First-principles data

r2SCAN predicts that Na3Ag3Ga8 [Immm] has a Fermi-surface variation of the superconducting energy gap Δ calculated with r2SCAN of 33 %, an intrinsic coherence length ξ0 from r²SCAN of 669 nm, a r2SCAN London penetration depth λL in the clean limit of 54 nm, a λ⟨ω²⟩ (r2SCAN) of 98 meV² and an ω_log (r2SCAN) of 10.9 meV. r2SCAN gives Na2Ta3S6 [R32] a Fermi-surface variation of the superconducting energy gap Δ calculated with r2SCAN of 64 %, an intrinsic coherence length ξ0 from r²SCAN of 398 nm, a r2SCAN London penetration depth λL in the clean limit of 103 nm, a λ⟨ω²⟩ (r2SCAN) of 226 meV² and a logarithmically averaged phonon energy ħω_log of 16.6 meV.